- Cs2LiScCl6 (R-3m), Mg on Li's site: r2SCAN+rVV10 with HSE06 band edges (remark: further charges may be stable) number of unpaired electrons in the +1 charge state 0.00, number of unpaired electrons in the 0 charge state 1
- Ca2Zr3O8 (C2/m), Zr on Ca's site: r2SCAN with HSE06 band edges (remark: further charges may be stable) number of unpaired electrons in the +2 charge state 0.00, number of unpaired electrons in the +1 charge state 1